Calculated properties

At the DFT (r2SCAN) level, intermetallic ZrRh5Al4 [P4/mmm] shows an energy above hull of 23 meV/atom, a cohesive energy of 5.82 eV/atom, a states at Fermi level of 0.28 per eV per atom, an unenhanced Sommerfeld coefficient of 6.5 mJ/(mol K²) and a density of 8.43 g/cm³.
At the DFT (r2SCAN) level, the calcium iron nitride CaFeN3 [Pmma] shows an energy above hull of 88 meV/atom, a cohesive energy of 4.67 eV/atom, a states at Fermi level of 0.20 per eV per atom, an unenhanced Sommerfeld coefficient of 2.30 mJ/(mol K²) and a density of 3.33 g/cm³.
At the r²SCAN+rVV10 level, amorphous C61B39 at 3.122 g/cm³ (remark: a learned potential made the glass; the glass is under strong stress) shows a vibrational entropy at 300 K of 0.580 k_B per atom and a zero-point energy of 154 meV/atom.
At the PBEsol+DMFT level, the chromium tungsten boride CrWB8 [P2/m] (superlattice period 1 + 1) shows an electronic heat capacity coefficient γ of 2.86 mJ/(mol K²).
At the DFT (r2SCAN) level, Co-B-Si-Ti glass (14 at.% B, 7 at.% Si and 5 at.% Ti, balance Co) (remark: a learned potential made the glass) shows a vibrational entropy at 300 K of 3.12 k_B per atom and a zero-point energy of 46.4 meV/atom.
According to DFT (r2SCAN), the tantalum manganese gallium carbide TaMnGaC [P-3m1] has an energy above hull of 115 meV/atom, a cohesive energy of 5.76 eV/atom, a states at Fermi level of 0.36 per eV per atom, an unenhanced Sommerfeld coefficient of 3.36 mJ/(mol K²), a density of 10.25 g/cm³ and a formation energy with spin-orbit coupling of -0.348 eV/atom.
At the r²SCAN+rVV10 level, amorphous SiC1.917N1.25 (2.791 g/cm3) (remark: a learned potential made the glass) shows a vibrational entropy at 300 K of 0.957 k_B per atom and a zero-point energy of 134 meV/atom.
At the DFT (r2SCAN) level, intermetallic Pt4Cu5Ag [Pmmm] shows an energy above hull of 44 meV/atom, a cohesive energy of 4.62 eV/atom, a states at Fermi level of 0.52 per eV per atom, an unenhanced Sommerfeld coefficient of 12.3 mJ/(mol K²), a density of 14.67 g/cm³ and a formation energy with spin-orbit coupling of -0.104 eV/atom.